Calculated properties

crystal, symmetry, case, theory, maximum distance from Zn to its first-shell neighbors [angstrom], strain perpendicular to the (001) plane [%]
RhPt₂Zn, Cmmm, (001)-plane biaxial strain: -1.5%, r2SCAN, 2.778, 1.304